Calculated properties

Task: estimate the r²SCAN result for MnPd3Cd2 (P2/m).
Answer: cell volume (Z = 1) 97.62 Å³

Task: estimate the PBE+U result for trigonal Fe5 La3 O14 Sn1 (P321).
Answer: cell volume (Z = 1) 320.2 Å³

Task: estimate the r2SCAN+rVV10 result for trigonal As1 Mg3 Sb1 (P3m1).
Answer: cell volume 117.3 Å³ and number of formula units Z 1

Q: What does rVV10 give for H8N2ClF (F-43m)?
A: The cell volume is 375.9 Å³, the number of atoms in the cell is 48 and the volume per atom is 7.832 Å³.

Task: estimate the Stillinger-Weber (force field) result for HgCd3S2Te2 (P3m1).
Answer: cell volume 232.5 Å³, number of formula units Z 1 and volume per atom 29.06 Å³

Task: estimate the r²SCAN result for K4OBr2 (I4/mmm).
Answer: cell volume 436.9 Å³, number of formula units Z 2 and volume per atom 31.21 Å³

Task: estimate the r²SCAN result for rhombohedral Ca3 Rh8 Tm1 (R3m).
Answer: cell volume (hexagonal axes) 628.2 Å³ and number of atoms in the cell 36

Q: What does GGA-PBE give for CoPt3Si8 (R-3m)?
A: The cell volume (hexagonal axes) is 555.0 Å³ and the number of formula units Z is 3.